[r²SCAN] copper(III) oxide (Cu2O3) [R-3c, rhombohedral]: basal-plane hole effective mass = 1.6 mₑ, mh* along c = 2.9 mₑ